Q: What does r2SCAN and HSE06 give for Ag5 Cu1 F8 (I4̄)?
A: The largest squared electromechanical coupling factor for thickness-shear vibration is 2.2 %, the largest thin-film piezoelectric coefficient e_31,f is 0.53 C/m2 and the maximum harvesting FOM (e_31,f)²/(ε_0ε_r) is 1.2 GPa.